DFT results

- rhombohedral graphite (C) (space group R$\bar{3}$m), nanosheet, 3-layer: DFT (LDA) cleavage energy 0.13 J/m2
- CsSbAsF7 (space group P1): DFT (r2SCAN) crystallographic density D$_x$ 4.12 g/cc, energy relative to the most stable decomposition products 4 meV atom⁻¹, cohesion energy 3.79 eV per atom